DFT results

At the r²SCAN level, W2IrPt (P4/mmm) shows a conventional cell volume (Z = 1) of 60.48 Å³.

According to r²SCAN, CdBeS2 (I-42d) has a conventional cell volume (Z = 4) of 304.8 Å³ and a volume per atom of 19.05 Å³.

At the PBEsol level, monoclinic Ge6SnC (Cm) shows a conventional cell volume of 1003 Å³ and a number of atoms in the cell of 48.

According to r²SCAN, hexagonal CsB3C2N2 (P-6) has a conventional cell volume of 474.9 Å³ and a number of atoms in the cell of 32.

At the PBEsol level, TaZrCN (P63mc) shows a conventional cell volume of 93.19 Å³ and a number of formula units Z of 2.

According to PBE, cubic MgEr4Ni (F-43m) has a conventional cell volume of 2444 Å³ and a number of atoms in the cell of 96.

At the PBEsol level, orthorhombic RuIr3O8 (Immm) shows a conventional cell volume (Z = 2) of 252.7 Å³.

According to r2SCAN+U, tetragonal RaCo2V2O8 (I4_1/acd) has a conventional cell volume (104 atoms) of 1332 Å³.

At the HSE06 level, tetragonal LiCuC2 (P4/mmm) shows a conventional cell volume (Z = 1) of 56.46 Å³.

According to r2SCANh, PdIn14Ge6S28 (P-1) has a conventional cell volume of 1112 Å³, a number of formula units Z of 1 and a volume per atom of 22.69 Å³.

According to r²SCAN, cubic AuIn3 (Pm-3m) has a conventional cell volume of 299.6 Å³ and a number of formula units Z of 3.

At the r2SCAN+U level, CuNi9O10 (P-1) shows a conventional cell volume (Z = 1) of 183.6 Å³.

According to r2SCAN+rVV10, triclinic C12H7CuF5N (P-1) has a conventional cell volume of 540.8 Å³ and a number of formula units Z of 2.

According to PBE, monoclinic GaAlSb2 (Cm) has a conventional cell volume of 241.1 Å³ and a number of formula units Z of 2.

At the r²SCAN level, hexagonal ThPtP (P-6m2) shows a conventional cell volume (3 atoms) of 61.32 Å³.

According to r²SCAN, hexagonal Hf6PtAlSb (P-6) has a conventional cell volume (Z = 1) of 185.9 Å³ and a volume per atom of 20.66 Å³.

According to HSE06+D3, GeSe2 (P42/nmc) has a conventional cell volume (6 atoms) of 146.9 Å³.

At the PBEsol level, monoclinic YScGe2 (Pm) shows a conventional cell volume (4 atoms) of 81.55 Å³ and a volume per atom of 20.39 Å³.

According to LDA, rhombohedral MgHgS2 (R3m) has a conventional cell volume (hexagonal axes) of 278.5 Å³ and a number of atoms in the cell of 12.

According to r²SCAN, tetragonal Zr4AgIn3 (I4/mmm) has a conventional cell volume of 342.1 Å³ and a number of formula units Z of 2.

At the r²SCAN level, hexagonal Ni2Ta9S6 (P-62m) shows a conventional cell volume of 301.8 Å³ and a number of atoms in the cell of 17.

According to r2SCAN+U, tetragonal Lu2CuO4 (I4/mmm) has a conventional cell volume of 164.4 Å³ and a number of atoms in the cell of 14.

According to PBEsol, cubic antiperovskite Mn3CuN (remark: not the ground state) has a conventional cell volume of 51.27 Å³, a number of atoms in the cell of 5 and a volume per atom of 10.25 Å³.

At the LDA level, Co7Cu (Fm-3m) shows a conventional cell volume of 324.5 Å³, a number of atoms in the cell of 32 and a volume per atom of 10.14 Å³.